| Crystal | Space group | System | Theory | Remark | Result |
|---|---|---|---|---|---|
| magnesium orthovanadate | Cmce, no. 64 | Na_{Mg} (site 2 of 2), on 1 of 6 sublattice sites | r2SCAN+D3(BJ) | - | M_tot per cell 1 μB; maximum spin magnetic moment on a single atom 0.226 μB |
| zirconium titanium sulfide (ZrTiS4) | C2/m, no. 12 | - | PBE0 | - | theoretical bandgap 1.7 eV |
| Cs2SnCl2I2 | I4/mmm | -0.8% biaxial strain in the (100) plane | HISS+SOC | - | lowest zone-center optical phonon frequency (negative if imaginary) -100.5 cm⁻¹ |
| Mg2CdZnO4 | I-42m | +0.8% biaxial strain in the (001) plane | r²SCAN | - | theoretical bandgap 1.9 eV |
| Br2 O2 Pb4 S1 | C2/m, no. 12 | two-dimensional (2D) nanosheet, layer count 1 | rVV10 | - | cleaving energy 0.6 J m⁻² |
| ruthenium aluminum silicide (Ru3Al2Si4) | Cmcm, no. 63 | - | r²SCAN | - | magnetization M 0.0 μB per atom |
| amorphous Al2SiO5 | - | Cr on Al's site, mean over sites | HSE | this method missed its lab check; a learned potential made the glass; HSE06 spreads holes too much in silica | vertical defect level above E_v, charge state -1 to 0 1.84 eV; vertical trap depth below the conduction band edge for q = -1 → 0 3.90 eV |
| indium monotelluride | R3m, no. 160 | hole-type charge carriers | HSE06+SOC | - | Seebeck coefficient at 600 K and a carrier concentration of 1e+18 cm⁻³ 445 μV K⁻¹; Seebeck coefficient at 600 K and a carrier concentration of 1e+19 cm⁻³ 253 μV K⁻¹; Seebeck coefficient at 600 K and a carrier concentration of 1e+20 cm⁻³ 99 μV K⁻¹ |